Q: What does HSE06 give for Cu$_{2}$GaS$_{4}$Tl [I$\bar{4}$2m]?
A: The calculated minimum direct band gap is 0.59 eV, the bandgap calculated with spin–orbit coupling (SOC) is 0.60 eV and the calculated lowest direct energy gap with spin–orbit effects is 0.60 eV.